Simulation summary

Co4Ni3Pd (P2/m) was studied in PBEsol+DMFT, where its electronic specific heat coefficient equals 177.60 mJ/(mol K²).